DFT results

* Mg₂Al₃MoS₈ (R3̄m): r2SCAN+SOC MAE density -0.14 MJ/m³, magneto-crystalline anisotropy energy E_MCA -0.24 meV per magnetic atom
* ScNiSn, (100) film, ca. 10 Å thick, outermost tin exchanged for silicon: DFT-HSE06 computed band gap 0.00 eV
* LaRhAgGa2 (P4/nmm), (100) surface, 8.6 Å film: DFT-PBEsol density of states within about 0.2 eV of the Fermi energy 0.714 states/eV per atom
* CuZnRuO₄ (Imma): DFT-r2SCAN elastic constant C44 55.8 GPa, elastic constant C55 52.3 GPa, elastic constant C66 31.7 GPa
* InCr3S5 (C2/m): DFT-r2SCAN magnetization M 0.00 μB per atom
* Ta₂GaC(0001) [P6₃/mmc] deposited on InGaP₂(112) [P4̄m2] [zincblende (110)]: r2SCAN+rVV10 (remark: this method failed a lab check: work of separation) work of separation W_sep 3.21 J/m2
* antifluorite Na₂Se, Pr at the Na position: r2SCAN+rVV10 with HSE06 band edges (remark: further charges may be stable; 4f levels left out) E(2+/+) - E_VBM 2.10 eV, E_CBM - E(2+/+) 0.94 eV
* SrRhSi₃ (I4mm): DFT-r2SCAN mean Sr Bader volume 16.9 Å^3, mean Rh Bader volume 22.0 Å^3, mean Si Bader volume 17.2 Å^3
* Ca3PdSb2 (Pnma): r2SCAN+rVV10 computed min. direct gap (incl. SOC) 0.38 eV
* Cs2RbGaF6 (Fm-3m), (110) surface, 12.9 Å film: DFT-r2SCAN surface EA 1.13 eV
* ZnSb₂Se (R3m), in the ZnSb₂Te lattice: PBEsol+D3 (remark: without LO-TO splitting) highest phonon wavenumber at q = 0 (without LO–TO splitting) 211 cm^-1
* Ni₂Pt₃O₈ (C2/m): r2SCAN+U elastic constant C11 160 GPa, elastic constant C12 86.6 GPa, elastic constant C13 128 GPa, elastic constant C22 319 GPa, elastic constant C23 123 GPa, elastic constant C33 320 GPa
* MgCu2ZrTe4 (I-42m): DFT-HSE06 computed min. direct gap 1.633 eV
* BaCaAu2Bi2 (P-3m1): DFT-PBEsol lowest optical-branch frequency at the BZ center (negative for an imaginary mode) 18.30 cm^-1
* ordered Hg₀.₂₅Cd₀.₇₅F₂ (Pm3̄m): DFT-r2SCAN ΔE_hull 2 meV/atom, atomization energy per atom 3.16 eV per atom, mass density 7.16 g/cm³, formation energy with SOC -2.264 eV per atom
* TaPd₅Zn (P4/mmm): DFT-r2SCAN Fermi-level DOS including spin-orbit effects 0.19 per eV per atom
* BaIn₂Ga₂ (I4/mmm), at 6 gigapascals: PET-OMat-S (machine-learned potential) lowest optical-branch frequency at the BZ center (negative for an imaginary mode) 59.00 cm^-1
* Hf₂CuZn₁₆ (R3m): DFT-r2SCAN 5d-projected local density of states at the Fermi level per eV per hafnium atom 0.81, 3d-projected local density of states at the Fermi level per eV per copper atom 0.049, 3d-projected local density of states at the Fermi level per eV per zinc atom 0.006
* CsMnCl₃·2H₂O (Pcca): DFT-HSE06 max. abs. magnetic moment per Mn atom (within atomic spheres) 4.29 Bohr magnetons; vs expt.: ordered moment = 4 μB (for Mn, 0 K, neutron diffraction)
* Ba2Zn3Al5 (P-4m2): DFT-r2SCAN Ba 5p orbital occupancy per atom 5.9, barycentre of the filled part of the Ba 5p band referenced to the Fermi energy -13.31 eV, Zn 3d orbital occupancy per atom 10, barycentre of the filled part of the Zn 3d band referenced to the Fermi energy -7.28 eV, Al 3p orbital occupancy per atom 2.6, barycentre of the filled part of the Al 3p band referenced to the Fermi energy -2.59 eV
* ML ZrS₃ supported on Cu(111): r2SCAN+rVV10 (remark: the sheet didn't stay whole) work of separation without relaxation 1.93 J/m2, interface distance d 2.19 Å, WF of the contact 4.89 eV, vacuum level with the sheet relative to that without it -0.0261 eV
* Cs₃RbPb₅Po(CO₃)₄F₄ (R3m): DFT-r2SCAN atomic volume 19.4 Å³ per atom
* Y6Zn23 (Fm-3m): DFT-r2SCAN interstitial electron count per f.u. 0.43
* Ba3Au2Zn2As4 (P-3m1), +1.5% uniaxial strain along [1-100]: SevenNet-l3i5 (machine-learned potential) (remark: without LO-TO splitting) highest phonon wavenumber at q = 0 (without LO–TO splitting) 168 cm^-1
* titanium-oxygen glass (33.3 at.% Ti and 66.7 at.% O), In at the Ti position, avg. over sites: DFT-HSE06 (remark: this method missed its lab check; a learned potential made the glass; only 1 of 6 sites gave a value) vertical transition level (-3 → -2) relative to the valence band maximum 1.73 eV, vertical transition level (-3 → -2), depth below the conduction band minimum 2.46 eV
* K2Ag2HgCl6 (C2/m): r2SCAN+rVV10 ΔE_hull 45 meV/atom, atomization energy per atom 2.81 eV per atom, mass density 4.07 g/cm³, formation energy with SOC -1.276 eV per atom
* CuGePSe (R3m): DFT-r2SCAN density of states within about 0.4 eV of the Fermi energy 0.167 states/eV per atom
* In3As2Sb (P31m): DFT-r2SCAN unit-cell edge length a 7.646 Å, lattice constant c 7.266 Å, mass density 5.562 g/cm³, average nearest-neighbor distance 2.674 Å
* NiCuAu (Cmcm): DFT-r2SCAN atomic volume 13.2 Å³ per atom
* TiRhZn2 (P21/m): DFT-r2SCAN mean Ti Bader volume 9.9 Å^3, mean Rh Bader volume 19.6 Å^3, mean Zn Bader volume 13.8 Å^3
* lisiguangite (BiCuPtS₃): DFT-r2SCAN λ (r2SCAN, 0.1 holes/atom) 0.45, ω_log (r2SCAN, 0.1 holes/atom) 12.0 meV, T_c (anisotropic, r2SCAN, 0.1 holes/atom) 0.9 K, superconducting T_c at 0.1 holes/atom (r2SCAN) 0.9 K
* VRhPtZn (P4mm): r2SCAN+SOC MAE density 1.35 MJ/m³, magneto-crystalline anisotropy energy E_MCA 0.47 meV per magnetic atom